First-principles data

With r2SCAN meta-GGA, we obtain for rhombohedral InZn2SbO6 (space group R3, no. 146) a unit cell volume (hexagonal axes, 30 atoms) of 339.9 Å³ and a volume per atom of 11.33 Å³.
With r2SCAN+rVV10, we obtain for rhombohedral GaCoLa2O6 (space group R-3, no. 148) a unit cell volume (hexagonal axes) of 337.2 Å³, a number of atoms in the cell of 30 and a volume per atom of 11.24 Å³.
With r2SCAN+D3(BJ), we obtain for monoclinic C30H18 (space group P21/c, no. 14) a unit cell volume of 869.3 Å³ and a number of formula units Z of 2.
Calculations on BaSrZn2O4 (space group Pmn21) with SevenNet-0+D3(BJ) (machine-learned potential) yield a unit cell volume of 238.0 Å³ and a number of formula units Z of 2.
Calculations on trigonal Na6OTe2 (space group P-3m1, no. 164) with r2SCAN+rVV10 yield a unit cell volume of 205.5 Å³, a number of formula units Z of 1 and a volume per atom of 22.83 Å³.
With r2SCAN meta-GGA, we obtain for trigonal HfSc2N3 (space group P-3m1, no. 164) a unit cell volume (Z = 1) of 68.58 Å³.
With PET-OMAD-S (machine-learned potential), we obtain for cubic ordered BaTe0.75S0.25 (space group Pm-3m, no. 221) a unit cell volume of 316.7 Å³ and a number of atoms in the cell of 8.
With r2SCAN meta-GGA, we obtain for Tl2MgNp3O12 (space group C2/m) a unit cell volume (Z = 2) of 632.2 Å³.
With DFT-LDA, we obtain for rhombohedral ordered Hf0.6Zr0.4N (space group R-3m, no. 166) a unit cell volume (hexagonal axes, 30 atoms) of 341.3 Å³.
Calculations on orthorhombic Ga2Re (space group Fddd, no. 70) with r2SCAN meta-GGA yield a unit cell volume of 347.8 Å³, a number of formula units Z of 8 and a volume per atom of 14.49 Å³.
With DFT (PBEsol), we obtain for trigonal WTiN (space group P3m1, no. 156) a unit cell volume of 35.76 Å³ and a number of atoms in the cell of 3.
With r2SCAN meta-GGA, we obtain for hexagonal Zn3Sr4F14 (space group P-62m, no. 189) a unit cell volume of 281.8 Å³, a number of atoms in the cell of 21 and a volume per atom of 13.42 Å³.
Calculations on CuPt-ordered In0.5Ga0.5Sb with MACE-MPA-0 (machine-learned potential) yield a unit cell volume (hexagonal axes) of 395.6 Å³ and a number of atoms in the cell of 12.
With rVV10, we obtain for orthorhombic GaB2Sb3 (space group Imm2, no. 44) a unit cell volume of 265.9 Å³ and a number of atoms in the cell of 12.
With r2SCAN meta-GGA, we obtain for orthorhombic AuPt3Zr2Hf2 (space group Fmm2, no. 42) a unit cell volume of 609.1 Å³ and a number of atoms in the cell of 32.
Calculations on Ag2Cu2Al (space group R3m) with PET-MAD-S 1.6 (machine-learned potential) yield a unit cell volume (hexagonal axes) of 220.9 Å³ and a number of atoms in the cell of 15.
With r2SCAN meta-GGA, we obtain for HfRuP (space group P-62m) a unit cell volume (Z = 3) of 133.7 Å³ and a volume per atom of 14.86 Å³.
Calculations on orthorhombic Co5Rh3Ru (space group Fmm2, no. 42) with DFT (PBEsol) yield a unit cell volume (Z = 4) of 424.9 Å³.
Calculations on cubic AlLaLi2 (space group Fm-3m, no. 225) with r2SCAN meta-GGA yield a unit cell volume (16 atoms) of 342.7 Å³.
Calculations on 2H-LiNbS2 (space group P63/mmc) with CHGNet 0.3.0 (machine-learned potential) yield a unit cell volume (8 atoms) of 127.0 Å³ and a volume per atom of 15.87 Å³.
With HSE06 hybrid DFT, we obtain for Mg2HgBeTe4 (space group P3m1) a unit cell volume of 250.1 Å³, a number of formula units Z of 1 and a volume per atom of 31.26 Å³.
Calculations on Ca4Al4P4CN3 (space group I4mm) with SevenNet-l3i5 (machine-learned potential) yield a unit cell volume (32 atoms) of 542.5 Å³ and a volume per atom of 16.95 Å³.
Calculations on orthorhombic ZnCd2S2Te (space group Imm2, no. 44) with DFT (PBEsol) yield a unit cell volume (Z = 2) of 307.6 Å³.
Calculations on tetragonal ZrBa2S4 (space group I4/mmm, no. 139) with revPBE yield a unit cell volume of 403.5 Å³ and a number of formula units Z of 2.
With r2SCAN+rVV10, we obtain for tetragonal BiBaI (space group P4/nmm, no. 129) a unit cell volume of 232.5 Å³, a number of atoms in the cell of 6 and a volume per atom of 38.75 Å³.
Calculations on triclinic CrZr3Si4C8 (space group P1, no. 1) with DFT (PBEsol) yield a unit cell volume (16 atoms) of 192.0 Å³ and a volume per atom of 12.00 Å³.
With PET-OMat-S+D3(BJ) (machine-learned potential), we obtain for 2H-silver cobalt oxide (space group P63/mmc, no. 194) a unit cell volume (Z = 2) of 87.04 Å³.
With r2SCAN meta-GGA, we obtain for tetragonal Zr7CeO16 (space group P-4m2, no. 115) a unit cell volume (24 atoms) of 277.4 Å³ and a volume per atom of 11.56 Å³.
With DFT (PBEsol), we obtain for CdTiO3 (space group I4/mcm) a unit cell volume (20 atoms) of 220.5 Å³.
Calculations on tetragonal Mg2RbCsAs2 (space group P4mm, no. 99) with DFT-LDA yield a unit cell volume of 168.8 Å³, a number of formula units Z of 1 and a volume per atom of 28.14 Å³.
Calculations on SnGe3Te4 (space group Cmmm) with SevenNet-0 (machine-learned potential) yield a unit cell volume of 455.9 Å³ and a number of formula units Z of 2.
Calculations on cubic CuLaO3 (space group Pm-3m, no. 221) with vdW-DF-cx yield a unit cell volume of 56.74 Å³ and a number of atoms in the cell of 5.